Simulation summary

When mobile holes (h⁺) in ZnIn2Te4 (P-42m) is calculated with HSE06 + SOC, the maximum power factor divided by relaxation time at 300 K with a Seebeck coefficient magnitude of at least 100 μV/K is 4.7 ×10¹⁰ W/(m K² s) and the maximum power factor divided by relaxation time at 600 K with a Seebeck coefficient magnitude of at least 100 μV/K is 20 ×10¹⁰ W/(m K² s).

We ran HSE06 + SOC on negative charge carriers (e⁻) in TiSi2O6 (C2/c) (remark: The electrons are so heavy that they may hop rather than move in bands, which the calculation assumes) and found that its maximum S²σ/τ at 300 K is 7.9 ×10¹⁰ W/(m K² s), its maximum S²σ/τ at 600 K is 7.9 ×10¹⁰ W/(m K² s) and its maximum S²σ/τ at 900 K is 7.4 ×10¹⁰ W/(m K² s).

We ran HSE06 + SOC on negative charge carriers (e⁻) in Mg2HfO4 (Fd-3m) and found that its maximum S²σ/τ at 300 K is 2.6 ×10¹⁰ W/(m K² s), its maximum S²σ/τ at 600 K is 7.2 ×10¹⁰ W/(m K² s) and its maximum S²σ/τ at 900 K is 13 ×10¹⁰ W/(m K² s).